PET-OMAD-S (machine-learned potential) gives A15 Nb3Si [#223] a unit cell volume of 129.7 Å³ and a number of formula units Z of 2.
LDA gives GaLa2O2 [#139] a unit cell volume of 209.6 Å³, a number of atoms in the cell of 10 and a volume per atom of 20.96 Å³.
r²SCAN gives Li2WO4 [R-3] a conventional cell volume (hexagonal axes, Z = 18) of 1701 Å³.
PBEsol predicts that KO3RbSn2 [#166] has a cell volume (hexagonal axes, Z = 3) of 463.9 Å³.
r2SCAN+rVV10 predicts that AlAsSeZn [#160] has a conventional cell volume (hexagonal axes) of 270.4 Å³ and a number of atoms in the cell of 12.
r2SCAN+D3(BJ) gives MoS5TeW2 [#8] a unit cell volume (18 atoms) of 351.7 Å³.
r2SCAN+U+rVV10 gives V3As2O9 [P4bm] a cell volume of 342.2 Å³, a number of formula units Z of 2 and a volume per atom of 12.22 Å³.
revTPSS gives HgN4Zr5 [#166] a conventional cell volume (hexagonal axes, Z = 6) of 844.2 Å³.
r2SCAN+rVV10 gives Hg5GaP2O [P-1] a unit-cell volume of 1652 Å³ and a number of atoms in the cell of 72.
BLYP predicts that Cu2Sc [#139] has a unit cell volume of 95.88 Å³, a number of formula units Z of 2 and a volume per atom of 15.98 Å³.
r2SCAN+rVV10 predicts that CdNi2Pb [#225] has a unit cell volume (Z = 4) of 249.1 Å³ and a volume per atom of 15.57 Å³.
PET-OMAD-S (machine-learned potential) predicts that AlB3P4 [#215] has a unit-cell volume (Z = 1) of 109.5 Å³ and a volume per atom of 13.68 Å³.
PBEsol gives Se [#221] a unit cell volume (1 atom) of 21.62 Å³ and a volume per atom of 21.62 Å³.
r2SCAN+rVV10 gives Nb2STe3 [#156] a unit cell volume of 153.7 Å³ and a number of formula units Z of 1.
SG4 gives HfV2Ga4 [I4/mmm] a volume of the unit cell (14 atoms) of 208.7 Å³ and a volume per atom of 14.91 Å³.
r2SCAN+D3(BJ) predicts that V5InC2 [Immm] has a unit-cell volume of 189.2 Å³ and a number of formula units Z of 2.
r²SCAN gives AlO3Sc [#127] a unit-cell volume (10 atoms) of 93.57 Å³.
r²SCAN predicts that GeTi2 [#140] has a unit cell volume of 193.8 Å³, a number of atoms in the cell of 12 and a volume per atom of 16.15 Å³.
r2SCAN+rVV10 gives orthorhombic BaSi2 a unit cell volume of 694.6 Å³ and a number of formula units Z of 8.
r2SCAN+rVV10 predicts that Ta2Se5 [P21/m] has a unit cell volume of 309.3 Å³, a number of formula units Z of 2 and a volume per atom of 22.09 Å³.
PBEsol gives Cd6SeTe5 [#164] a volume of the conventional unit cell (Z = 1) of 315.1 Å³.
PBE gives fcc Fe [Fm-3m] a conventional cell volume (4 atoms) of 48.63 Å³.
r²SCAN predicts that Ge11Si18P3 [P1] has a unit cell volume of 667.8 Å³, a number of atoms in the cell of 32 and a volume per atom of 20.87 Å³.
r²SCAN predicts that Sr2ScTaO6 [P21/c] has a volume of the unit cell of 261.8 Å³ and a number of atoms in the cell of 20.